First-principles data

We ran r²SCAN on SrLa2Fe6Si6 [I4/mmm] and found that its conventional cell volume (Z = 2) is 519.6 Å³.
When SnGe [P63mc] is calculated with MACE-MPA-0 (machine-learned potential), the conventional cell volume (4 atoms) is 114.6 Å³ and the volume per atom is 28.65 Å³.
When Pb2GaNbO6 [Cm] is calculated with r²SCAN, the volume of the unit cell (40 atoms) is 515.2 Å³ and the volume per atom is 12.88 Å³.
When SrMnN [P42/mmc] is calculated with r²SCAN, the unit cell volume (Z = 2) is 111.7 Å³.
We ran r²SCAN on Na2Li3B5O10 [I-4] and found that its volume of the conventional unit cell (80 atoms) is 619.2 Å³ and its volume per atom is 7.740 Å³.
We ran N12 on MgY2Ag [P4mm] and found that its cell volume V is 99.97 Å³ and its number of atoms in the cell is 4.
When ZrGa2Al3 [C2/c] is calculated with r²SCAN, the cell volume (24 atoms) is 406.5 Å³ and the volume per atom is 16.94 Å³.
We ran r²SCAN on MnRhBi3 [Cmmm] and found that its unit cell volume (20 atoms) is 518.6 Å³.
When cubic perovskite strontium metagermanate is calculated with r²SCAN, the volume of the unit cell is 55.00 Å³ and the number of formula units Z is 1.
When Co5Al4Si [P4/mmm] is calculated with MACE-MPA-0 (machine-learned potential), the cell volume V is 113.3 Å³, the number of formula units Z is 1 and the volume per atom is 11.33 Å³.
We ran PET-OMAD-S (machine-learned potential) on In3PSb2 [P3m1] and found that its volume of the conventional unit cell is 188.2 Å³, its number of formula units Z is 1 and its volume per atom is 31.36 Å³.
When Mn2B3 [Cmcm] is calculated with r²SCAN, the conventional cell volume is 163.8 Å³ and the number of formula units Z is 4.
We ran r²SCAN+rVV10 on TlGeF7 [P2/m] and found that its volume of the conventional unit cell is 117.4 Å³, its number of atoms in the cell is 9 and its volume per atom is 13.04 Å³.
When tetragonal hafnium(IV) oxide is calculated with revPBE, the conventional cell volume is 68.82 Å³, the number of atoms in the cell is 6 and the volume per atom is 11.47 Å³.
When LaYGaSi [F-43m] is calculated with OFR2, the cell volume V is 376.3 Å³ and the number of formula units Z is 4.
We ran r²SCAN on Cu5Al [Cmmm] and found that its cell volume is 142.3 Å³ and its number of atoms in the cell is 12.
We ran PBE0 on Pb4MgS4Se [R-3m] and found that its cell volume V (hexagonal axes) is 758.6 Å³ and its number of formula units Z is 3.
When Bi2AsTe [R-3m] is calculated with r²SCAN+rVV10, the cell volume V (hexagonal axes) is 357.1 Å³ and the number of atoms in the cell is 12.
We ran r²SCAN+U on Li4Fe3Cr3Sb2O16 [Cm] and found that its cell volume V is 576.2 Å³, its number of formula units Z is 2 and its volume per atom is 10.29 Å³.
When Ru4GeSi3 [R3] is calculated with r²SCAN+rVV10, the unit-cell volume (hexagonal axes) is 318.9 Å³ and the number of atoms in the cell is 24.
When TiAu9 [C2/m] is calculated with PBEsol, the unit-cell volume (Z = 2) is 335.9 Å³.
When BaMgO2 [P3121] is calculated with r²SCAN+D3(BJ)-ATM, the volume of the conventional unit cell (Z = 3) is 201.8 Å³.
When NaPdBr3 [R-3] is calculated with r²SCAN+rVV10, the unit cell volume (hexagonal axes) is 787.2 Å³, the number of atoms in the cell is 30 and the volume per atom is 26.24 Å³.
We ran r²SCAN on NiI (nickel(I) iodide) [P-3m1] and found that its volume of the conventional unit cell is 102.2 Å³, its number of atoms in the cell is 4 and its volume per atom is 25.54 Å³.
We ran revPBE on Sr3Mn2O7 [I4/mmm] and found that its volume of the conventional unit cell is 306.3 Å³ and its number of atoms in the cell is 24.
We ran r²SCAN on Ca2MgSn9 [P4/mmm] and found that its unit cell volume is 315.4 Å³ and its number of formula units Z is 1.
We ran r²SCAN+rVV10 on CoGa2Se4 [P-3m1] and found that its cell volume is 154.6 Å³ and its number of formula units Z is 1.
When ZrSc2Pt3Hg3 [Amm2] is calculated with PET-OMAD-S (machine-learned potential), the unit cell volume (Z = 2) is 335.3 Å³.
We ran r²SCAN on Ta3CrAl2C [Fd-3m] and found that its volume of the unit cell is 1594 Å³, its number of atoms in the cell is 112 and its volume per atom is 14.23 Å³.
We ran r²SCAN on Cs2Rb3LiF6 [C2] and found that its conventional cell volume (24 atoms) is 543.1 Å³ and its volume per atom is 22.63 Å³.
When La2Y2N2Te3 [C2/m] is calculated with r²SCANh, the conventional cell volume (Z = 2) is 486.2 Å³ and the volume per atom is 27.01 Å³.
We ran LDA on stannite Cu2HgGeTe4 and found that its cell volume V is 442.4 Å³ and its number of formula units Z is 2.